First-principles data

Within r²SCAN, NaHS (space group P3_112) is found to have a cell volume of 173.2 Å³ and a number of atoms in the cell of 9. Cs2CuH4 (space group I4/mmm) was studied in SevenNet-0 (machine-learned potential) (remark: doubtful: it relaxed to a cell whose proportions differ from the given one's by over 8%), where its unit cell volume (Z = 2) equals 351.8 Å³. CoNi (space group R-3m) was studied in PET-OMat-S (machine-learned potential), where its volume of the unit cell (hexagonal axes) equals 64.73 Å³ and its number of formula units Z equals 3. MoGe (space group Pm-3m) was studied in LDA, where its volume of the unit cell equals 28.88 Å³, its number of atoms in the cell equals 2 and its volume per atom equals 14.44 Å³. Nb2RuTe4 (space group C2/m) was studied in GGA-PBEsol, where its unit cell volume (14 atoms) equals 309.6 Å³ and its volume per atom equals 22.12 Å³. Within MACE-MPA-0+D3(BJ) (machine-learned potential), KLaZrSnO6 (space group P-42_1m) is found to have a unit-cell volume of 273.1 Å³ and a number of formula units Z of 2. Within GGA-PBEsol, Ca2ReC2 (space group Pnma) is found to have a volume of the unit cell (Z = 4) of 347.8 Å³. Within AM05, Li9Sb2As (space group Cmcm) is found to have a cell volume V of 882.9 Å³ and a number of formula units Z of 4. InB5P3As3 (space group Cm) was studied in SevenNet-0 (machine-learned potential), where its unit-cell volume equals 347.5 Å³ and its number of formula units Z equals 2. Within r2SCAN+rVV10, GeMoSe5 (space group P-1) is found to have a unit cell volume (56 atoms) of 1474 Å³. Sc3HfSn2N2 (space group P3m1) was studied in MS2, where its unit-cell volume equals 133.6 Å³ and its number of atoms in the cell equals 8. NiTi6N3 (space group P2_1/m) was studied in r²SCAN, where its volume of the conventional unit cell (20 atoms) equals 240.4 Å³. Within GGA-PBEsol, K2MoOBr5 (space group I4mm) is found to have a unit cell volume of 529.4 Å³ and a number of atoms in the cell of 18. Within GGA-PBE, InNbO4 (space group Pban) is found to have a unit cell volume (12 atoms) of 143.1 Å³. SiO2 (space group I4_1/amd) was studied in GGA-PBEsol, where its unit-cell volume equals 105.1 Å³ and its number of atoms in the cell equals 12. Ba2Cu3 (space group R-3m) was studied in r²SCAN, where its volume of the conventional unit cell (hexagonal axes, Z = 3) equals 431.3 Å³.